When HfNb2Si2C5 in R3m is calculated with PBEsol, the bulk modulus is 190 GPa.
When SrCa2CoF8 in P2/m is calculated with r2SCAN+U, the bulk modulus is 87 GPa.
We ran r²SCAN on Y3Ga5SnO14 in P321 and found that its bulk modulus is 148 GPa.
We ran r²SCAN on YNiSiC in P4/nmm and found that its bulk modulus is 146 GPa.
When La4SnSbTe2 in P2/m is calculated with r2SCAN+rVV10, the bulk modulus is 56 GPa.
When BaCa2MoN4 in Pbca is calculated with r²SCAN, the bulk modulus is 74 GPa.
We ran r²SCAN on quasi-skutterudite Ca3Ir4Sn13 and found that its bulk modulus is 86 GPa.
We ran PBEsol on Cs2LiInF6 in P-3m1 and found that its bulk modulus is 23 GPa.